[WC] SiGe in No. 164, (0001) plane strained biaxially by +0.75%: energy relative to the unstrained cell = 1.372 meV/atom, mean in-plane stress, positive in tension = 1.389 GPa
[PET-OMAD-S (machine-learned potential)] Cd3SrS4 in No. 123: energy of formation = -0.91 eV/atom